According to PBEsol, Ge₃TeSe₂ (P-3m1, No. 164) has a largest {hkl} Wulff area fraction of 85 % and an elongation of the crystal's equilibrium form of 1.